[r2SCAN+U] monoclinic CuCaP₄O₁₂ (#15): ΔE_hull = 10 meV/atom, mass density = 3.05 g/cc
[LDA+U] rhombohedral palladium(IV) oxide (#166): mean atomic volume = 11.1 Å³/atom